r2SCAN+rVV10 gives a NbAu₂(101̄0) [P6/mmm]/Te(101̄0) [P3₁21] junction a d_min (film–substrate) of 2.67 angstrom and a dipole-induced potential shift at the interface of -0.42 eV.
r2SCAN+rVV10 predicts that CsNdHgSe₃ [Cmcm] has a ratio of bulk modulus to shear modulus of 1.58, a compressional wave velocity of 2.81 km/s, a transverse elastic wave velocity vt of 1.65 km/s, a Debye-averaged speed of sound of 1.83 km/s, a Debye temperature (ΘD) of 171 K and a glass limit of κ_lat of 0.34 W m-1 K-1.
MACE-MPA-0 (machine-learned potential) gives Sr₂Rh₄NiSb₃ [P4̄m2] a Voigt–Reuss–Hill shear modulus of 28.32 GPa, a Hill-averaged Young's modulus of 76.71 GPa, an elastic modulus C11 of 119.6 GPa, an elastic modulus C12 of 50.68 GPa, an elastic modulus C13 of 83.32 GPa and an elastic modulus C33 of 137.8 GPa.
HSE06 predicts that Fe₃GeO₄ [I4̄2m] (under 1.5 GPa pressure) (remark: not the ground state) has a magnetization M of 1.50 μ_B/atom.
r2SCAN predicts that La₃YMg [C2/m] has a (ρλ)_max (worst transport axis) of 35.1 ×10⁻¹⁶ Ω m² and a current spin polarization of 1 %.
r2SCAN+rVV10 gives Cs₃Pb₂I₃Br₄ [Immm] a lead electric field gradient (Vzz) of 4.93 ×10²¹ V/m² and a (Vxx − Vyy)/Vzz at the Pb site of 0.76.
r2SCAN shifted to the HSE06 gap gives BaSb₂Xe₅F₂₂ [Fmmm] a refractive index n along [100] at λ = 589 nm of 1.47, a refractive index for 589 nm light polarised parallel to the b-axis of 1.69 and a refractive index along the c axis at 589 nm of 1.57.
r2SCAN predicts that CaPtInSn [C2/m] has an Im ε_inter at ħω = 0.5 eV of 32, an Im ε_inter at ħω = 0.75 eV of 34, an Im ε_inter at ħω = 1 eV of 28, an Im ε_inter at ħω = 1.25 eV of 21, an Im ε_inter at ħω = 1.5 eV of 21 and an Im ε_inter at ħω = 2 eV of 18.
r2SCAN gives sodium metaborate (NaBO₂) [R3̄c] an electronic dielectric constant of 2.37, an ionic contribution to the dielectric constant of 4.40, a refraction index of 1.54, a n_max − n_min of 0.109, a sub-bandgap reflectance of 0.045 and a clamped-ion polarisability of 3.22 Å³ per formula unit. In the lab, NaBO2 (R-3c) shows a refractive index of 1.57 (at 589 nm, middle principal value).
r2SCAN gives Ca₂Rh₃P₂ [C2/m] a free-carrier plasma energy without interband screening of 3.41 eV, a smallest eigenvalue of the unscreened plasma frequency tensor of 1.82 eV, an energy of the lowest plasmon mode of 17.17 eV, a −Re(ε)/Im(ε) at a wavelength of 633 nm of 0.04, an αs (opaque sample) of 46 % and a fraction of daylight transmitted by a 10-nm-thick film of 34 %.
PET-OMAD-S (machine-learned potential) predicts that WMoRuIr₅ [Pmm2] (remark: without LO-TO splitting) has a top zone-centre optical mode of 223 1/cm.
r2SCAN+rVV10 predicts that RbAgYCl₆ [C2] has a DOS effective mass md* of the conduction band of 12 m_e, an effective density of states in the conduction band at 300 K of 9.9e+20 cm^-3, an energy difference from the first conduction band to the next with the same spin of 4.16 eV, a hole eff. mass of 7.8 m_e, an effective hole mass for density of states calculations of 6.4 m_e and an effective valence band density of states (300 K) of 4.1e+20 cm^-3.